Simulation summary

orthorhombic LiGe2Te3 (space group No. 62)
functional: r²SCAN+rVV10
magnetic moment: 0.00 μB per formula unit

Sn3CoNi12 (space group P4/mmm)
functional: r2SCAN
remark: another spin order may be lower
magnetic moment: 5.21 μB per formula unit

monoclinic LiInCl4 (space group No. 13)
functional: r²SCAN+rVV10
magnetic moment: 0.00 μB per formula unit

rhombohedral Ni3SO6 (space group No. 146)
functional: PBE0
remark: another spin order may be lower
magnetic moment: 2.0 μB per formula unit

IrNi5 (space group Cmmm)
functional: PBEsol
remark: doubtful
magnetic moment: 3.03 μB per formula unit

cubic BaZn (space group No. 221)
functional: r2SCAN
magnetic moment: 0.00 μB per formula unit

orthorhombic BaGa (space group No. 63)
functional: r²SCAN+rVV10
remark: the magnetic order is undecided
magnetic moment: 0.43 μB per formula unit

trigonal AuSnCo6In4 (space group No. 156)
functional: r2SCAN
remark: another spin order may be lower
magnetic moment: 9.00 μB per formula unit